Computed values

Within hybrid DFT (HSE06), alpha-BiTaO4 is found to have a unit-cell volume (24 atoms) of 333.4 Å³.
epsilon1-Cu3Ge was studied in DFT (r2SCAN), where its unit cell volume (8 atoms) equals 98.64 Å³ and its volume per atom equals 12.33 Å³.
half-Heusler MgCuSb was studied in DFT (r2SCAN), where its unit cell volume (Z = 4) equals 236.3 Å³.
Within DFT-PBE, Ca2ZrTiO6 [Pmm2] is found to have a cell volume of 138.2 Å³ and a number of atoms in the cell of 10.
Within DFT-PBEsol, GaAl [Cm, monoclinic] is found to have a cell volume V of 203.4 Å³, a number of atoms in the cell of 12 and a volume per atom of 16.95 Å³.
M'-YTaO4 [P2/c, monoclinic] was studied in MACE-MPA-0+D3(BJ) (machine-learned potential), where its conventional cell volume (12 atoms) equals 149.3 Å³ and its volume per atom equals 12.44 Å³.
Ir9O [P21/m, monoclinic] was studied in DFT (r2SCAN), where its unit cell volume equals 282.0 Å³ and its number of atoms in the cell equals 20.
Within DFT (r2SCAN), ZnCd4Se2S3 [C2, monoclinic] is found to have a unit cell volume (20 atoms) of 509.1 Å³.
CsRh(SO4)2 [P-3, trigonal] was studied in DFT (r2SCAN), where its unit cell volume equals 179.0 Å³ and its number of atoms in the cell equals 12.
Within AM05, NaIn2BiI6 [R3, rhombohedral] is found to have a volume of the unit cell (hexagonal axes) of 1276 Å³ and a number of atoms in the cell of 30.
Mg2ZrZn6 [P6/mmm, hexagonal] was studied in DFT-PBEsol, where its volume of the conventional unit cell equals 146.9 Å³ and its number of atoms in the cell equals 9.
HfV3O8 [P2/m] was studied in CHGNet 0.3.0 (machine-learned potential), where its cell volume V (Z = 1) equals 131.0 Å³.
Within DFT (r2SCAN), Sc2Pt5In4 [P-3m1] is found to have a cell volume (11 atoms) of 206.1 Å³.
Within HSE06+D3(BJ), MgAl2F8 [C2/m, monoclinic] is found to have a unit cell volume of 315.8 Å³ and a number of atoms in the cell of 22.
Within hybrid DFT (HSE06), BeCd5Se6 [P3m1, trigonal] is found to have a volume of the conventional unit cell (Z = 1) of 325.2 Å³.
Within PET-OMAD-S (machine-learned potential), In2Ga2AlP5 [I-4m2, tetragonal] is found to have a volume of the conventional unit cell of 443.7 Å³, a number of formula units Z of 2 and a volume per atom of 22.19 Å³.